Computed values

- Y3InAs2Te2 [P3m1]: r²SCAN magnetic moment per formula unit 0.00 μB
- NbCoNiSi₂ (niobium cobalt nickel silicide) [I-4m2]: PBE magnetic moment per formula unit 0.38 μB